First-principles data

| Crystal | Symmetry | System | Method | Remark | Result |
|---|---|---|---|---|---|
| SnPtO4 | #109 | valence-band holes | r²SCAN + spin-orbit coupling | The undoped crystal's own electrons and holes change the coefficient by 10 μV/K or more up to 10¹⁸ per cm³ at 900 K, and the second set's often at heavier doping and lower temperature too. Those values hang on the gap, and on giving electrons and holes the same relaxation time. r2SCAN usually makes a gap too narrow. HSE06 gives these bands a gap of 2.63 eV | S at carrier concentration 1e+18 cm⁻³ and T = 600 K 799 μV/K; S at carrier concentration 1e+19 cm⁻³ and T = 600 K 601 μV/K; S at carrier concentration 1e+20 cm⁻³ and T = 600 K 403 μV/K; S at carrier concentration 1e+21 cm⁻³ and T = 600 K 205 μV/K |
| WSnO4 | #14 | negative charge carriers (e⁻) | r²SCAN + spin-orbit coupling | - | S at carrier concentration 1e+18 cm⁻³ and T = 600 K -756 μV/K; S at carrier concentration 1e+19 cm⁻³ and T = 600 K -558 μV/K; S at carrier concentration 1e+20 cm⁻³ and T = 600 K -360 μV/K; S at carrier concentration 1e+21 cm⁻³ and T = 600 K -168 μV/K |
| α-SrGeP2O8 | - | for T = 600 K | r2SCAN | - | lattice thermal conductivity κ_L 2.0 W/(m K); isotopically pure lattice thermal conductivity 2.0 W/(m K); lattice thermal conductivity at a grain size of 100 nm 1.8 W/(m K); thermal diffusivity of the lattice 0.67 mm²/s; C_V per unit volume 2.91 MJ/(m³ K); heat-capacity-weighted anharmonic phonon linewidth as a percentage of frequency 4.2 |
| MnNaSeS | #59 | - | r2SCAN | - | maximum sphere-projected spin moment 3.67 μB |
| RbNdW2O8 | C2/c | at 300 K | r2SCAN | - | median phonon mean free path for heat conduction 19 nm; median group velocity v_g of the heat carriers 2.2 km s⁻¹; median τ_ph (heat carriers) 8.1 ps |
| VU2Na2S6 | #12 | - | r2SCAN | - | minimum vanadium–sulfur bond distance d_min 2.54 angstrom; minimum uranium–sulfur bond distance d_min 2.70 angstrom; minimum sodium–sulfur bond distance d_min 2.88 angstrom |
| GaCeO3 | #62 | - | r²SCAN+U | - | minimum gallium–oxygen bond distance d_min 1.98 angstrom; minimum cerium–oxygen bond distance d_min 2.38 angstrom |
| CuBaP2O7 | #2 | for T = 300 K | r2SCAN | - | 100 × F_cubic/F_harmonic at classical thermal displacements 14; Γ_4ph as a percentage of Γ_total for heat-carrying phonons 17; wave-like tunneling share of κ_L in percent 13 |
| LiK2BO3 | #5 | substitutional Hg on the B site (HgB), 1 out of 4 | LDA | - | net spin magnetic moment per cell 1 μB; largest on-site spin moment 0.415 μB |
| Sr2CaPd3Sb4 | P-4m2 | - | r²SCAN+rVV10 | - | wavelength of the dip in reflectivity 550 nm; R_min at the reflectivity dip 30 % |
| ScYSrTe4 | #10 | for T = 300 K | r²SCAN+rVV10 | - | lattice thermal conductivity along the a axis 3.6 W/(m K); b-axis lattice thermal conductivity 3.9 W/(m K); lattice thermal conductivity along [001] 2.3 W/(m K) |
| ZrLaTe3 | #12 | - | r²SCAN+rVV10 | - | C44 30.7 GPa; C55 32.7 GPa; C66 31.2 GPa; C15 -12.7 GPa; C25 -1.8 GPa; C35 2.4 GPa |